Computed values

Sc6As3P2Se in C2/m was studied in r2SCAN, where its density of states at the Fermi energy equals 0.18 per eV per atom.

Within r2SCAN, Sm(HCO2)3 in No. 160 is found to have a mh (∥ ab) of 48 m_e and a hole effective mass along [001] of 0.75 m_e.

Within PBEsol, In3N2P in No. 157 is found to have a mean atomic volume of 18.4 Å3/atom.

Holes in Ag2Sc2HfS6 in P-31m was studied in HSE06 with spin–orbit coupling, where its Seebeck coefficient at 600 K and a carrier concentration of 1e+18 cm⁻³ equals 684 μV/K, its Seebeck coefficient at 600 K and a carrier concentration of 1e+19 cm⁻³ equals 487 μV/K, its Seebeck coefficient at 600 K and a carrier concentration of 1e+20 cm⁻³ equals 297 μV/K and its Seebeck coefficient at 600 K and a carrier concentration of 1e+21 cm⁻³ equals 110 μV/K.

Co12HoB6 in No. 166 was studied in r2SCAN, where its average atomic basin volume of holmium from Bader analysis equals 15.2 Å^3, its average atomic basin volume of cobalt from Bader analysis equals 10.3 Å^3 and its average atomic basin volume of boron from Bader analysis equals 7.7 Å^3.

Ti in No. 194 was studied in r2SCAN, where its interband ε2 at 0.5 eV equals 64, its interband ε2 at 0.75 eV equals 53, its interband ε2 at 1 eV equals 46, its interband ε2 at 1.25 eV equals 32, its interband ε2 at 1.5 eV equals 24 and its interband ε2 at 2 eV equals 21.

Mn3Ag4O8 in No. 155 was studied in HSE06, where its largest unsigned sphere-projected magnetic moment among manganese sites equals 2.66 Bohr magnetons.

TiGeMoO6 in No. 163 (evaluated at temperature T = 300 K) was studied in r²SCAN+U, where its phonon thermal conductivity along the a axis equals 8.8 W/m·K, its κph ∥ b equals 8.8 W/m·K and its lattice thermal conductivity along the c axis equals 9.8 W/m·K.

Within r²SCAN+U, V2O3F in No. 63 (remark: without LO-TO splitting) is found to have a highest Γ-point phonon frequency of 821 cm-1.

Within Monte Carlo on r²SCAN's valleys, ScInS3 in Cmc21 (bands: r2scan, direction: fastest, kelvin: 300, field: 100, length: 50) is found to have an electron drift velocity at 100 kV/cm of 0.08 10⁷ cm/s, an ensemble-averaged electron energy at a field strength of 100 kV/cm of 0.048 eV, a mean electron velocity over the first 50 nm of travel (E = 100 kV/cm) of 0.08 10⁷ cm/s and a longitudinal electron mobility (∥ E, Monte Carlo) of 9 cm²/(V s).

Within r2SCAN, ZrRh6Al5 in Cmmm is found to have an avg. Bader charge (Zr) of 1.70 e, an avg. Bader charge (Rh) of -1.90 e and an avg. Bader charge (Al) of 1.94 e.

PdFeB2 in No. 74 (ferromagnetically ordered) was studied in r2SCAN (remark: doubtful: it includes the strain energy of another functional's geometry), where its ΔEf equals 0.00 eV per atom.

Within r²SCAN+rVV10, Nb(110) on β-YF3-type YF3(111) (remark: this method failed a lab check: a work of adhesion's change between two substrates) is found to have a work of separation of 0.93 J m-2, a metal–substrate work of adhesion Wa (not exceeding 2σ_metal) of 0.93 J m-2 and a contact angle of 129 degrees.

Within r²SCAN+rVV10, Pnnm InS(100) on Pnma CaZrO3(100), fit 2 is found to have a work of separation of 0.783 J m-2, a shortest distance across the interface of 2.05 Å and an interface dipole of 1.13 eV.

PdSe in No. 84 was studied in r2SCAN, where its Pd-4d N(EF) per eV per Pd atom equals 0.037 and its Se-4p N(EF) per eV per Se atom equals 0.055.

Within r²SCAN with HSE06 band edges, interstitial zinc in ZnP2S6 in No. 15 (remark: further charges may be stable) is found to have a (2+/0) level relative to the valence band maximum of 1.57 eV and a (2+/0) level's depth below the conduction band minimum of 1.48 eV.

Within r2SCAN, ZnSc2Se4O12 in No. 7 is found to have a Zn 3d orbital occupancy per atom of 9.9, a zinc 3d band centre (filled states only, valence band top at zero) of -4.58 eV, a Sc 3d orbital occupancy per atom of 1.2, a scandium 3d band centre (filled states only, valence band top at zero) of -3.14 eV, a Se 4p orbital occupancy per atom of 2.1 and a selenium 4p band centre (filled states only, valence band top at zero) of -4.73 eV.

Within r2SCAN, CaY2CBi in No. 123 is found to have a mean atomic volume of 24.1 Å3/atom.

The (010) surface of TaCo in Cmcm (4.1 Å film) was studied in HISS, where its WF equals 3.70 eV.

Within r2SCAN, ordered Cs0.5Li0.5OsO4 in No. 12 is found to have a size of the Li NMR quadrupolar coupling CQ of 0.065 MHz and a highest ν_NQR(Li) of 0.033 MHz.

Within r2SCAN, HgAs2O6 in No. 162 (evaluated at temperature T = 300 K) is found to have a median group speed of heat-carrying modes in the direction of best heat conduction of 2.3 km s⁻¹ and a median phonon lifetime (heat-carrying modes, κ_max direction) of 3.3 ps.

Within r²SCAN+rVV10, Be2SrP2 in No. 139 is found to have a crystal density of 3.33 g/cm^3, an energy relative to competing phases of -126 meV/atom and a cohesion energy of 4.21 eV per atom.

CsLaW2O8 in C2/c was studied in r2SCAN, where its W 5d orbital occupancy per atom equals 3.1, its tungsten 5d band centre (filled states only, valence band top at zero) equals -3.63 eV, its O 2p orbital occupancy per atom equals 4.8 and its oxygen 2p band centre (filled states only, valence band top at zero) equals -1.93 eV.

GaPd14Rh in No. 38 was studied in r2SCAN, where its magnetization equals 0.26 T and its spin polarization ratio at the Fermi level equals -54 %.